Simulation summary

formula & symmetry & functional & result \\
\hline
MgZr$_3$Co$_8$ & R3m & r²SCAN & stiffness matrix element C$_{11}$ 225 GPa; stiffness matrix element C$_{12}$ 132 GPa; stiffness matrix element C$_{13}$ 99.6 GPa; stiffness matrix element C$_{33}$ 243 GPa; stiffness matrix element C$_{44}$ 33.2 GPa; stiffness matrix element C$_{14}$ -20.4 GPa \\
ZnC$_2$S$_2$O$_6$F$_6$ & R-3 & r2SCAN+rVV10 & stiffness matrix element C$_{11}$ 44.1 GPa; stiffness matrix element C$_{12}$ 4.7 GPa; stiffness matrix element C$_{13}$ 10.2 GPa; stiffness matrix element C$_{33}$ 45.1 GPa; stiffness matrix element C$_{44}$ 8.9 GPa; stiffness matrix element C$_{14}$ 0.2 GPa \\
SrCuAl$_2$ & Cmcm & r²SCAN & stiffness matrix element C$_{11}$ 130 GPa; stiffness matrix element C$_{12}$ 26.3 GPa; stiffness matrix element C$_{13}$ 35.1 GPa; stiffness matrix element C$_{22}$ 84.0 GPa; stiffness matrix element C$_{23}$ 18.1 GPa; stiffness matrix element C$_{33}$ 118 GPa \\
Ca$_2$BiNbO$_6$ & Cmc2$_1$ & r²SCAN & stiffness matrix element C$_{11}$ 136 GPa; stiffness matrix element C$_{12}$ 21.7 GPa; stiffness matrix element C$_{13}$ 46.3 GPa; stiffness matrix element C$_{22}$ 76.2 GPa; stiffness matrix element C$_{23}$ 34.8 GPa; stiffness matrix element C$_{33}$ 180 GPa \\
BiVO$_4$ & Cmcm & r²SCAN & stiffness matrix element C$_{11}$ 154 GPa; stiffness matrix element C$_{12}$ 39.8 GPa; stiffness matrix element C$_{13}$ 80.9 GPa; stiffness matrix element C$_{22}$ 54.2 GPa; stiffness matrix element C$_{23}$ 34.2 GPa; stiffness matrix element C$_{33}$ 125 GPa \\
AgAuP3 & C2/m & r²SCAN & stiffness matrix element C$_{44}$ 37.4 GPa; stiffness matrix element C$_{55}$ 34.9 GPa; stiffness matrix element C$_{66}$ 6.5 GPa; stiffness matrix element C$_{15}$ -37.4 GPa; stiffness matrix element C$_{25}$ 0.1 GPa; stiffness matrix element C$_{35}$ -10.0 GPa \\
Fe$_3$GaGe$_2$ & P6/mmm & r²SCAN & stiffness matrix element C$_{11}$ 263 GPa; stiffness matrix element C$_{12}$ 79.7 GPa; stiffness matrix element C$_{13}$ 51.7 GPa; stiffness matrix element C$_{33}$ 262 GPa; stiffness matrix element C$_{44}$ 55.5 GPa \\
Zr2MnFe3 & R-3m & r²SCAN & stiffness matrix element C$_{11}$ 261 GPa; stiffness matrix element C$_{12}$ 87.9 GPa; stiffness matrix element C$_{13}$ 64.5 GPa; stiffness matrix element C$_{33}$ 247 GPa; stiffness matrix element C$_{44}$ 72.3 GPa; stiffness matrix element C$_{14}$ 6.9 GPa \\
Ag$_2$SnTe$_3$ & Cc & r2SCAN+rVV10 & stiffness matrix element C$_{44}$ 10.9 GPa; stiffness matrix element C$_{55}$ 9.8 GPa; stiffness matrix element C$_{66}$ 13.7 GPa; stiffness matrix element C$_{15}$ 6.7 GPa; stiffness matrix element C$_{25}$ -4.6 GPa; stiffness matrix element C$_{35}$ -0.1 GPa \\
LiScP$_2$O$_7$ & P2$_1$ & r²SCAN & stiffness matrix element C$_{44}$ 55.6 GPa; stiffness matrix element C$_{55}$ 36.8 GPa; stiffness matrix element C$_{66}$ 62.5 GPa; stiffness matrix element C$_{15}$ -26.6 GPa; stiffness matrix element C$_{25}$ -25.2 GPa; stiffness matrix element C$_{35}$ -23.1 GPa \\
Hf$_3$In$_5$ & Cmmm & r²SCAN & stiffness matrix element C$_{11}$ 149 GPa; stiffness matrix element C$_{12}$ 65.4 GPa; stiffness matrix element C$_{13}$ 79.0 GPa; stiffness matrix element C$_{22}$ 146 GPa; stiffness matrix element C$_{23}$ 62.3 GPa; stiffness matrix element C$_{33}$ 147 GPa \\
ordered ScZr$_{0.5}$Ti$_{0.5}$P$_2$ & P2/m, No. 10 & r²SCAN & stiffness matrix element C$_{44}$ 98.8 GPa; stiffness matrix element C$_{55}$ 98.0 GPa; stiffness matrix element C$_{66}$ 78.6 GPa; stiffness matrix element C$_{15}$ -29.0 GPa; stiffness matrix element C$_{25}$ 29.3 GPa; stiffness matrix element C$_{35}$ -0.1 GPa \\
C2H4N4S & P21/c & r2SCAN+rVV10 & stiffness matrix element C$_{11}$ 19.0 GPa; stiffness matrix element C$_{12}$ 16.3 GPa; stiffness matrix element C$_{13}$ 7.7 GPa; stiffness matrix element C$_{22}$ 31.1 GPa; stiffness matrix element C$_{23}$ 7.5 GPa; stiffness matrix element C$_{33}$ 70.3 GPa \\
MnSb2N4H8S4 & C2/c & r2SCAN+rVV10 & stiffness matrix element C$_{46}$ 6.6 GPa \\
P$_2$O$_3$ & P2$_1$ & r2SCAN+rVV10 & stiffness matrix element C$_{11}$ 78.3 GPa; stiffness matrix element C$_{12}$ 17.5 GPa; stiffness matrix element C$_{13}$ 19.5 GPa; stiffness matrix element C$_{22}$ 94.1 GPa; stiffness matrix element C$_{23}$ 7.2 GPa; stiffness matrix element C$_{33}$ 20.4 GPa \\
Na3BiO(OH)4·2H2O & P-1 & r2SCAN+rVV10 & stiffness matrix element C$_{11}$ 76.8 GPa; stiffness matrix element C$_{12}$ 29.3 GPa; stiffness matrix element C$_{13}$ 14.8 GPa; stiffness matrix element C$_{22}$ 79.9 GPa; stiffness matrix element C$_{23}$ 14.0 GPa; stiffness matrix element C$_{33}$ 50.6 GPa \\
Ag$_3$WO$_3$F$_3$ & R3 & r²SCAN & stiffness matrix element C$_{15}$ -2.8 GPa \\
TiRh$_6$Ga & P4/mmm & r²SCAN & stiffness matrix element C$_{11}$ 418 GPa; stiffness matrix element C$_{12}$ 119 GPa; stiffness matrix element C$_{13}$ 200 GPa; stiffness matrix element C$_{33}$ 344 GPa; stiffness matrix element C$_{44}$ 161 GPa; stiffness matrix element C$_{66}$ 55.6 GPa \\
FeCo$_2$ & Cmcm & r²SCAN & stiffness matrix element C$_{11}$ 373 GPa; stiffness matrix element C$_{12}$ 73.9 GPa; stiffness matrix element C$_{13}$ 153 GPa; stiffness matrix element C$_{22}$ 372 GPa; stiffness matrix element C$_{23}$ 153 GPa; stiffness matrix element C$_{33}$ 292 GPa \\
HfNbAg2Ge4 & P4mm & r²SCAN & stiffness matrix element C$_{11}$ 205 GPa; stiffness matrix element C$_{12}$ 126 GPa; stiffness matrix element C$_{13}$ 81.9 GPa; stiffness matrix element C$_{33}$ 169 GPa; stiffness matrix element C$_{44}$ 67.4 GPa; stiffness matrix element C$_{66}$ 114 GPa \\
TiNb$_4$C$_4$ & I4/m & r²SCAN & stiffness matrix element C$_{11}$ 427 GPa; stiffness matrix element C$_{12}$ 117 GPa; stiffness matrix element C$_{13}$ 124 GPa; stiffness matrix element C$_{33}$ 519 GPa; stiffness matrix element C$_{44}$ 132 GPa; stiffness matrix element C$_{66}$ 170 GPa \\
LaPt$_4$Ag & F-43m & r²SCAN & stiffness matrix element C$_{11}$ 241 GPa; stiffness matrix element C$_{12}$ 135 GPa; stiffness matrix element C$_{44}$ 76.6 GPa \\
PdPtAgSn & F-43m & r²SCAN & stiffness matrix element C$_{11}$ 161 GPa; stiffness matrix element C$_{12}$ 158 GPa; stiffness matrix element C$_{44}$ 63.0 GPa \\
CaSnO3 & P21/c & r²SCAN & stiffness matrix element C$_{11}$ 198 GPa; stiffness matrix element C$_{12}$ 97.0 GPa; stiffness matrix element C$_{13}$ 103 GPa; stiffness matrix element C$_{22}$ 191 GPa; stiffness matrix element C$_{23}$ 80.1 GPa; stiffness matrix element C$_{33}$ 244 GPa \\
CsHSO4 & P21/c & r²SCAN & stiffness matrix element C$_{11}$ 37.8 GPa; stiffness matrix element C$_{12}$ 9.5 GPa; stiffness matrix element C$_{13}$ 12.8 GPa; stiffness matrix element C$_{22}$ 32.3 GPa; stiffness matrix element C$_{23}$ 16.9 GPa; stiffness matrix element C$_{33}$ 25.6 GPa \\
CoPd$_7$ & Fm-3m & r²SCAN & stiffness matrix element C$_{11}$ 236 GPa; stiffness matrix element C$_{12}$ 154 GPa; stiffness matrix element C$_{44}$ 88.7 GPa \\
Ni$_3$Rh$_2$B$_2$ & C2/m & r²SCAN & stiffness matrix element C$_{11}$ 336 GPa; stiffness matrix element C$_{12}$ 231 GPa; stiffness matrix element C$_{13}$ 199 GPa; stiffness matrix element C$_{22}$ 327 GPa; stiffness matrix element C$_{23}$ 223 GPa; stiffness matrix element C$_{33}$ 308 GPa \\
SrAg$_2$InAl & Imm2 & r²SCAN & stiffness matrix element C$_{11}$ 89.0 GPa; stiffness matrix element C$_{12}$ 24.9 GPa; stiffness matrix element C$_{13}$ 51.5 GPa; stiffness matrix element C$_{22}$ 88.1 GPa; stiffness matrix element C$_{23}$ 51.1 GPa; stiffness matrix element C$_{33}$ 76.1 GPa \\
Sr$_2$Ag$_3$Au$_2$ & C2/m & r²SCAN & stiffness matrix element C$_{44}$ 27.0 GPa; stiffness matrix element C$_{55}$ 15.3 GPa; stiffness matrix element C$_{66}$ 26.5 GPa; stiffness matrix element C$_{15}$ -4.9 GPa; stiffness matrix element C$_{25}$ -5.9 GPa; stiffness matrix element C$_{35}$ 2.1 GPa \\
Y(SeO$_3$)F & P-1 & r²SCAN & stiffness matrix element C$_{11}$ 145 GPa; stiffness matrix element C$_{12}$ 7.7 GPa; stiffness matrix element C$_{13}$ -7.1 GPa; stiffness matrix element C$_{22}$ 129 GPa; stiffness matrix element C$_{23}$ 19.0 GPa; stiffness matrix element C$_{33}$ 141 GPa \\
CaAl$_{11}$ & I4$_1$/amd & r²SCAN & stiffness matrix element C$_{11}$ 105 GPa; stiffness matrix element C$_{12}$ 69.2 GPa; stiffness matrix element C$_{13}$ 55.2 GPa; stiffness matrix element C$_{33}$ 106 GPa; stiffness matrix element C$_{44}$ 23.0 GPa; stiffness matrix element C$_{66}$ 23.2 GPa \\
MnScGaS$_4$ & Pnma & r²SCAN & stiffness matrix element C$_{11}$ 108 GPa; stiffness matrix element C$_{12}$ 46.8 GPa; stiffness matrix element C$_{13}$ 48.0 GPa; stiffness matrix element C$_{22}$ 110 GPa; stiffness matrix element C$_{23}$ 47.6 GPa; stiffness matrix element C$_{33}$ 146 GPa \\